Crystal; Space group; Method; Volume [Å³/atom]
monoclinic Na2Cd3O4; Cm, no. 8; HSE06; 15.9
tetragonal LuV2Si2C; P4/mmm, no. 123; r2SCAN; 14.1